| formula | symmetry | theory | remark | Pugh ratio (K/G) | longitudinal wave velocity [km s⁻¹] | speed of sound (transverse waves) [km s⁻¹] | mean acoustic wave velocity [km s⁻¹] | Debye temperature [K] | κ_min [W/m-K] |
|---|---|---|---|---|---|---|---|---|---|
| Dy₂Au₂Sn | P4₂/mnm | r²SCAN | metallic, and in good metals electrons carry most of the heat | 2.31 | 3.39 | 1.77 | 1.98 | 207 | 0.48 |